Calculated properties

Q: What does DFT (r2SCAN) give for Y₄Fe₂InGe₄ (C2/m)?
A: The V_zz(Fe) is 1.71 ×10²¹ V/m², the iron electric field gradient (EFG) asymmetry parameter is 0.92, the V_zz(In) is -8.83 ×10²¹ V/m², the indium electric field gradient (EFG) asymmetry parameter is 0.70, the In NQCC (absolute value) is 165 MHz and the frequency of the uppermost In NQR line is 26.3 MHz.

Task: estimate the r2SCAN+rVV10 result for K₃Er₂ScSe₆ (C2/m) (remark: 4f levels left out).
Answer: formation energy relative to the convex hull 4 meV atom⁻¹ and ρ 4.95 g cm⁻³